Au2 Sn3 Sr2 (Cmcm) | DFT-r2SCAN | mean atoms-in-molecules (AIM) basin volume for Sr: 20.2 Å³ | mean atoms-in-molecules (AIM) basin volume for Au: 27.6 Å³ | mean atoms-in-molecules (AIM) basin volume for Sn: 31.6 Å³
Ca2 Ga1 O1 Sr1 (P4/mmm) | DFT-r2SCAN | mean atoms-in-molecules (AIM) basin volume for Sr: 19.9 Å³ | mean atoms-in-molecules (AIM) basin volume for Ca: 15.5 Å³ | mean atoms-in-molecules (AIM) basin volume for Ga: 50.2 Å³ | mean atoms-in-molecules (AIM) basin volume for O: 16.4 Å³
Ir1 Ru1 Te6 (P-1) | r2SCAN+rVV10 | mean atoms-in-molecules (AIM) basin volume for Ru: 17.5 Å³ | mean atoms-in-molecules (AIM) basin volume for Ir: 20.5 Å³ | mean atoms-in-molecules (AIM) basin volume for Te: 27.1 Å³
rubidium monofluorophosphate (Pnma) | DFT-r2SCAN | mean atoms-in-molecules (AIM) basin volume for Rb: 25.9 Å³ | mean atoms-in-molecules (AIM) basin volume for P: 3.0 Å³ | mean atoms-in-molecules (AIM) basin volume for O: 18.5 Å³ | mean atoms-in-molecules (AIM) basin volume for F: 16.7 Å³